Simulation summary

crystal & symmetry & method & result \\
\hline
Hf$_{2}$PbSrO$_{6}$ & Amm2 & PBEsol & conventional cell volume (20 atoms) 273.9 Å³ \\
CaReSbBi & I4/mmm & PBEsol & cell volume V (16 atoms) 381.4 Å³ \\
AlCo$_{4}$Fe$_{3}$ & P4/mmm & r²SCAN & unit-cell volume (Z = 1) 91.52 Å³; volume per atom 11.44 Å³ \\
Pd3Ag & Pm-3m & optB88-vdW & unit cell volume 63.02 Å³; number of formula units Z 1 \\
pentaniobium trisilicide & I4/mcm & r²SCAN & cell volume (32 atoms) 511.4 Å³ \\
AlGaO$_{3}$ & R$\bar{3}$ & LDA & unit cell volume (hexagonal axes) 264.2 Å³; number of atoms in the cell 30 \\
Ga$_{4}$InSb$_{5}$ & I$\bar{4}$ & PBEsol & volume of the conventional unit cell 593.3 Å³; number of atoms in the cell 20 \\
InCuRhZr & F$\bar{4}$3m & WC & conventional cell volume (Z = 4) 263.8 Å³ \\
Pu$_{3}$CeNa$_{4}$S$_{8}$ & R$\bar{3}$m & r²SCAN & volume of the unit cell (hexagonal axes) 1157 Å³; number of formula units Z 3 \\
FeMnSi & Pnma & r²SCAN & conventional cell volume 147.7 Å³; number of atoms in the cell 12; volume per atom 12.31 Å³ \\
SnSi$_{7}$ & Amm2 & LAK & unit-cell volume 355.2 Å³; number of atoms in the cell 16; volume per atom 22.20 Å³ \\
TlY$_{2}$CsSe$_{4}$ & P$\bar{6}$m2 & optB88-vdW & volume of the conventional unit cell (Z = 1) 245.0 Å³; volume per atom 30.63 Å³ \\
Cd3SSeTe & Imm2 & r²SCAN & unit cell volume 356.0 Å³; number of formula units Z 2 \\
In$_{5}$N$_{2}$Sb$_{3}$ & Imm2 & PET-OMAD-S (machine-learned potential) & volume of the conventional unit cell 461.0 Å³; number of atoms in the cell 20 \\
PbPt$_{4}$Sb$_{3}$ & P6$_{3}$/mmc & revTPSS & unit cell volume (16 atoms) 338.7 Å³; volume per atom 21.17 Å³ \\
Co$_{2}$Zr & Fd$\bar{3}$m & r²SCAN & unit-cell volume (24 atoms) 320.0 Å³ \\